Computed values

According to PET-OMat-S (machine-learned potential), Cu8Ti2Pt [C2/m] has a compression modulus of 151 GPa.
According to r2SCAN meta-GGA, PbCd(SeO4)2 [R-3] has a ΔE(VB1–VB2) of 0.00 eV.